Calculated properties

| formula | space group | method | result | expt. |
|---|---|---|---|---|
| Na₃LuF₇ | #8 | r2SCAN | energy above hull 60 meV/atom; cohesive energy 4.42 eV/atom; states at Fermi level 0.13 per eV per atom; unenhanced Sommerfeld coefficient 3.3 mJ/(mol K²); density 4.17 g/cm³ | - |
| Hf₂PtGe₂ | #12 | r2SCAN | energy above hull 114 meV/atom; cohesive energy 6.04 eV/atom; states at Fermi level 0.29 per eV per atom; unenhanced Sommerfeld coefficient 3.40 mJ/(mol K²); density 13.09 g/cm³; formation energy with spin-orbit coupling -0.800 eV/atom | - |
| Hf₂Mo₃Si | #194 | r2SCAN | energy above hull 88 meV/atom; cohesive energy 6.08 eV/atom; states at Fermi level 0.70 per eV per atom; unenhanced Sommerfeld coefficient 9.90 mJ/(mol K²); density 10.85 g/cm³; formation energy with spin-orbit coupling -0.367 eV/atom | - |
| VRhB3 | Cmcm | r2SCAN | energy above hull 48 meV/atom; cohesive energy 6.33 eV/atom; states at Fermi level 0.30 per eV per atom; unenhanced Sommerfeld coefficient 3.55 mJ/(mol K²); density 7.19 g/cm³ | - |
| Ag₈InGa₄ | #12 | r2SCAN | energy above hull 58 meV/atom; cohesive energy 2.79 eV/atom; states at Fermi level 0.32 per eV per atom; unenhanced Sommerfeld coefficient 9.8 mJ/(mol K²); density 9.20 g/cm³ | - |
| LaNiAuGe₂ | #119 | r2SCAN | energy above hull 101 meV/atom; cohesive energy 4.58 eV/atom; states at Fermi level 0.43 per eV per atom; unenhanced Sommerfeld coefficient 5.05 mJ/(mol K²); density 9.38 g/cm³; formation energy with spin-orbit coupling -0.636 eV/atom | - |
| Y₃AgIn₂ | #164 | r2SCAN | energy above hull 13 meV/atom; cohesive energy 3.86 eV/atom; states at Fermi level 0.62 per eV per atom; unenhanced Sommerfeld coefficient 8.82 mJ/(mol K²); density 6.48 g/cm³ | - |
| Sc₄SiTe₃ | #13 | r2SCAN | energy above hull 5 meV/atom; cohesive energy 4.69 eV/atom; states at Fermi level 0.46 per eV per atom; unenhanced Sommerfeld coefficient 8.72 mJ/(mol K²); density 5.02 g/cm³; formation energy with spin-orbit coupling -1.230 eV/atom | - |
| Sc3Fe8Al | R3m | r2SCAN | energy above hull 33 meV/atom; cohesive energy 4.57 eV/atom; states at Fermi level 0.56 per eV per atom; unenhanced Sommerfeld coefficient 15.7 mJ/(mol K²); density 5.94 g/cm³ | - |
| MnRu5 | Cm | r2SCAN | energy above hull 30 meV/atom; cohesive energy 5.80 eV/atom; states at Fermi level 0.80 per eV per atom; unenhanced Sommerfeld coefficient 11.34 mJ/(mol K²); density 11.52 g/cm³ | - |
| Ca3Ni4B4N3 | I4/mmm | r2SCAN | energy above hull 16 meV/atom; cohesive energy 5.45 eV/atom; states at Fermi level 0.33 per eV per atom; unenhanced Sommerfeld coefficient 10.9 mJ/(mol K²); density 4.69 g/cm³ | - |
| Ta₆C₅ | #12 | r2SCAN | energy above hull 0.0 meV/atom; cohesive energy 8.52 eV/atom; states at Fermi level 0.30 per eV per atom; unenhanced Sommerfeld coefficient 7.8 mJ/(mol K²); density 14.45 g/cm³; formation energy with spin-orbit coupling -0.712 eV/atom | - |
| BaTiAs₂ | #63 | r2SCAN+rVV10 | energy above hull 63 meV/atom; cohesive energy 4.47 eV/atom; states at Fermi level 0.02 per eV per atom; unenhanced Sommerfeld coefficient 0.20 mJ/(mol K²); density 5.34 g/cm³ | - |
| Mg2Ni2Cu | P4/mbm | r2SCAN | energy above hull 97 meV/atom; cohesive energy 3.37 eV/atom; states at Fermi level 0.25 per eV per atom; unenhanced Sommerfeld coefficient 3.00 mJ/(mol K²); density 5.35 g/cm³ | - |
| A15 trimolybdenum silicide (Mo3Si) | #223 | r2SCAN | energy above hull 0.0 meV/atom; cohesive energy 5.72 eV/atom; states at Fermi level 0.44 per eV per atom; unenhanced Sommerfeld coefficient 4.12 mJ/(mol K²); density 9.00 g/cm³ | density 8.97 g/cm³ (A15, X-ray) |
| Ba₃Mg₄Zn₄ | #71 | r2SCAN | energy above hull 56 meV/atom; cohesive energy 1.83 eV/atom; states at Fermi level 0.72 per eV per atom; unenhanced Sommerfeld coefficient 18.6 mJ/(mol K²); density 4.10 g/cm³ | - |